Calculated properties

sodium barium fluoride NaBa4F10 (C2/m) / r²SCAN / energy distance to the opposite-spin VBM 0.00 eV